anatase TiO2 [I41/amd] | vdW-DF-cx | unit-cell volume (12 atoms): 137.1 Å³
BaO₂Y₂ [I4/mmm] | DFT-LDA | unit-cell volume: 263.2 Å³ | number of formula units Z: 2
rock-salt HgTe [Fm3̄m] | r2SCAN+D3(BJ) | unit-cell volume (8 atoms): 222.1 Å³ | volume per atom: 27.76 Å³
K2MgGeS4 [I-42m] | HSE06 hybrid DFT | unit-cell volume (Z = 2): 388.9 Å³
C49 Si₂Zr | PET-OMAD-S (machine-learned potential) | unit-cell volume (Z = 4): 195.6 Å³ | volume per atom: 16.30 Å³
SSb₂Se₂ [R3̄m] | HSE06+D3 | unit-cell volume (hexagonal axes, Z = 3): 367.8 Å³
PtAlGe [F-43m] | DFT (PBEsol) | unit-cell volume (12 atoms): 207.7 Å³
Al₂Co₇ [P3̄m1] | PET-OMat-S (machine-learned potential) | unit-cell volume (9 atoms): 102.2 Å³